DFT results

Eu2Rh5B4 (111) surface (space group Fmmm), top layer a half layer of Rh, then Eu | r2SCAN | local moment on the europium atoms nearest the surface: 6.82 μB
NiFeO(PO4) (space group Pnma), (100) facet, top layer O, then FeO2P | r2SCAN+U | local moment on the iron atoms nearest the surface: 3.76 μB | local moment on the nickel atoms nearest the surface: 1.64 μB
Cs2Ni(NO3)4 (space group P-1), (001) surface, ending in O over O and CsN | r2SCAN+U | local moment on the nickel atoms nearest the surface: 1.68 μB
TiNb4 (111) surface (space group Fmmm), top layer Nb, then Nb and Ti | r2SCAN | local moment on the titanium atoms nearest the surface: 0.82 μB
L12 Mn3Rh (space group Pm-3m), (110) surface, ending in half a plane of MnRh over 2 Mn | r2SCAN | local moment on the manganese atoms nearest the surface: 4.06 μB
PbYb2S4 (space group Pnma), (110) surface, ending in S (out of Pb2S2) over Yb (out of YbS), half a plane of S, S (out of YbS), YbS, Pb2S (out of Pb2S2) and YbS | r2SCAN+rVV10 | local moment on the ytterbium atoms nearest the surface: 0.47 μB
MnRhBi3 (010) surface (space group Cmmm), top layer Bi, then 2 Bi | r2SCAN+rVV10 | local moment on the manganese atoms nearest the surface: 4.08 μB
MnPO4·H2O (010) surface (space group C2/c), top layer 2 O, then 2 H and P | r2SCAN+U | local moment on the manganese atoms nearest the surface: 3.29 μB
Sr2Mn(PO4)(P2O7) (space group P21/c), (001) surface, ending in half a plane of O over half a plane of O and P | r2SCAN+U | local moment on the manganese atoms nearest the surface: 3.38 μB
Gd5Fe2B6 (10-11) surface (space group R-3m), top layer a half layer of B, then Gd, Gd, 2 B and Fe | r2SCAN | local moment on the gadolinium atoms nearest the surface: 7.08 μB
orthorhombic CaMoO3 (001) surface, top layer 2 O, then O | r2SCAN | local moment on the molybdenum atoms nearest the surface: 0.75 μB
Co3Ni7 (510) surface (space group C2/m), top layer Co3Ni7, then Co3Ni7 | r2SCAN | local moment on the cobalt atoms nearest the surface: 2.06 μB | local moment on the nickel atoms nearest the surface: 0.83 μB